First-principles data

Calculations on Be on B's site next to a vacancy of B in BN (F-43m) with HSE (remark: Be_B–v_B(-4) may not be converged; Be_B–v_B can rearrange into a lower defect; shallow levels aren't counted) yield a minimum stable charge of -4 e.
Calculations on In on Sn's site next to Zn on Sn's site in rutile SnO2 (P42/mnm) with HSE (remark: shallow levels aren't counted) yield a minimum stable charge of -3 e.
With HSE, we obtain for a P–N defect pair ($\mathrm{P_{N}}$–$\mathrm{N_{i}}$) in wurtzite gallium nitride (remark: shallow levels aren't counted) a minimum stable charge of -1 e.
Calculations on a Nb–vacancy defect pair ($\mathrm{Nb_{W}}$–$\mathrm{V_{W}}$) in 2H-tungsten disulfide with HSE (remark: Nb_W–v_W(-3) may not be converged; shallow levels aren't counted) yield a minimum stable charge of -3 e.
With HSE, we obtain for a N–S defect pair ($\mathrm{N_{O}}$–$\mathrm{S_{O}}$) in B4 zinc oxide (remark: N_O–S_O can rearrange into a lower defect; shallow levels aren't counted) a minimum stable charge of -1 e.
With HSE, we obtain for a Zn–C defect pair ($\mathrm{Zn_{Si}}$–$\mathrm{C_{i}}$) in diamond cubic silicon (Fd$\bar{3}$m, No. 227) (remark: Zn_Si–C_i can rearrange into a lower defect; shallow levels aren't counted) a minimum stable charge of -2 e.
With HSE, we obtain for a C–Si defect pair ($\mathrm{C_{Al}}$–$\mathrm{Si_{Al}}$) in alpha-alumina (R$\bar{3}$c, No. 167) (remark: C_Al–Si_Al(-4) can rearrange into a lower defect; C_Al–Si_Al(-4) has rearranged away from the named sites; the host may rearrange around C_Al–Si_Al(-4); C_Al–Si_Al(-4) may not be converged; shallow levels aren't counted) a minimum stable charge of -4 e.